Simulation summary

DFT-PBEsol predicts that PrCu2Sn2 in P4/nmm, tetragonal has a unit cell volume (10 atoms) of 203.8 Å³.
r2SCAN+rVV10 gives Ti3PtP2 in Cmcm a unit cell volume of 745.9 Å³, a number of formula units Z of 8 and a volume per atom of 15.54 Å³.
DFT (r2SCAN) gives CsNaAgF6 in P4/nmm, tetragonal a unit cell volume of 344.9 Å³ and a number of atoms in the cell of 18.
r2SCAN+rVV10 predicts that BaN2 in C2/c, monoclinic has a unit cell volume (Z = 4) of 218.2 Å³.
r2SCAN+D3(BJ) gives ZrTi5Te4 in Cmmm, orthorhombic a unit cell volume of 444.2 Å³ and a number of formula units Z of 2.
DFT-PBEsol predicts that TiPdSi2 in P21/m, monoclinic has a unit cell volume (Z = 2) of 117.5 Å³.
hybrid DFT (HSE06) predicts that ZnO in P63mc, hexagonal has a unit cell volume (8 atoms) of 95.44 Å³.
r2SCAN+rVV10 predicts that K3CeNp2Se6 in C2/m, monoclinic has a unit cell volume of 734.2 Å³, a number of formula units Z of 2 and a volume per atom of 30.59 Å³.